Cu2MnGaS4 in I-42m was studied in r2SCAN, where its d ln M/d ln V equals 0.59 and its bulk modulus of elasticity equals 78.1 GPa. Within r2SCAN, SrCaNI in P-3m1 is found to have a bulk modulus of 50 GPa. Within r2SCAN+rVV10 shifted to the HSE06 gap, Ba2YAlSe5 in P-1 is found to have a computed absorption onset relative to the band gap of 0.77 eV, a direct absorption onset at α = 10 μm⁻¹ of 3.89 eV, an α_dir(589 nm) of 0.00 per μm and an ideal solar cell efficiency for a 0.5 μm thick absorber with direct absorption only of 2.3 %. Mg2RhH5 in P4/nmm was studied in r2SCAN shifted to the HSE06 gap, where its computed absorption onset relative to the band gap equals 1.23 eV, its direct absorption onset at α = 10 μm⁻¹ equals 2.63 eV, its α_dir(589 nm) equals 0.00 per μm and its ideal solar cell efficiency for a 0.5 μm thick absorber with direct absorption only equals 5.2 %. tetragonal NiSi3P4 (100) contacted by monoclinic Ta2Se3 (10-1) was studied in r2SCAN+rVV10 with HSE06 band edges (remark: this method failed a lab check: a barrier's change between two metals on one substrate), where its n-type Schottky barrier height equals 0.648 eV and its p-type Schottky barrier height equals 0.265 eV. RbCaBr2F in P4/mmm was studied in r2SCAN+rVV10, where its energy above the convex hull equals 73 meV atom⁻¹, its cohesion energy equals 4.11 eV per atom and its ρ equals 3.51 g cm⁻³. Within r2SCAN, TaWCr2 in Fm-3m is found to have a bulk modulus of 270 GPa. Within r2SCAN+rVV10 shifted to the HSE06 gap, Na6MgBr6Cl2 in Fm-3m is found to have a n(0) of 1.68, a high-frequency dielectric constant ε_∞ of 2.82, a RI at 589 nm of 1.70, a ν_d of 40, a direct absorption onset at α = 1 μm⁻¹ of 5.78 eV and a computed absorption onset relative to the band gap of 0.01 eV. Within HSE06 with spin–orbit coupling, electrons in Cd3O2Cl2 in P21/c is found to have a thermopower at 300 K for a doping level of 1e+18 cm⁻³ of -319 μV K⁻¹, a thermopower at 300 K for a doping level of 1e+19 cm⁻³ of -140 μV K⁻¹ and a thermopower at 300 K for a doping level of 1e+20 cm⁻³ of -37 μV K⁻¹. CsFeP2O7 in P2_1/c was studied in HSE06, where its max abs(m) in Fe atomic spheres equals 4.12 μ_B. Na4FeO4 in P-1 was studied in r2SCAN, where its electron DOS effective mass equals 8.0 m_e, its N_c at 300 K equals 5.6e+20 cm^-3, its energy difference from the first conduction band to the next with the same spin equals 0.01 eV, its hole effective mass m_h* equals 4.4 m_e, its m_dh* equals 8.2 m_e and its effective density of states for holes at T = 300 K equals 5.9e+20 cm^-3. PbO in Pnma was studied in r2SCAN+rVV10, where its electron effective mass equals 0.32 m_e.